First-principles data

compound; symmetry; theory; result
Sr₂PoS; P4/mmm, no. 123; DFT (PBEsol); conventional cell volume (Z = 1) 131.9 Å³
thallium monosulfide; C2, no. 5; DFT (r2SCAN); conventional cell volume (32 atoms) 943.0 Å³
RbKMnI₄; P2₁/m, no. 11; r2SCAN+U+rVV10; "conventional cell volume 595.3 Å³; number of atoms in the cell 14"
AlTeS₃; P2₁/c, no. 14; r2SCAN+rVV10; "conventional cell volume 500.4 Å³; number of formula units Z 4; volume per atom 25.02 Å³"
cobalt phosphoselenide; P2₁3, no. 198; DFT (r2SCAN); "conventional cell volume (12 atoms) 174.0 Å³; volume per atom 14.50 Å³"
Ga₂GeS; I-42d, no. 122; r2SCAN+D3(BJ); "conventional cell volume 348.0 Å³; number of atoms in the cell 16; volume per atom 21.75 Å³"
BiSbSeTe₂; P2/m, no. 10; PBE+D3(BJ); conventional cell volume (Z = 2) 307.7 Å³
Cs₂PbGe; I4₁cd, no. 110; r2SCAN+rVV10; conventional cell volume (64 atoms) 2711 Å³